First-principles data

Compound & Symmetry & Theory & Result \\
\hline
B2 VRu & No. 221 & PBEsol & unit cell volume (2 atoms) 26.21 Å³ \\
MoCo$_{4}$Pt & No. 216 & PBEsol & conventional cell volume 278.7 Å³; number of atoms in the cell 24 \\
Cs$_{2}$TlSbCl$_{6}$ & No. 225 & r2SCAN & cell volume V (40 atoms) 1448 Å³ \\
SrCaPt6Al4 & P6/mmm & HISS & conventional cell volume 213.4 Å³; number of formula units Z 1; volume per atom 17.78 Å³ \\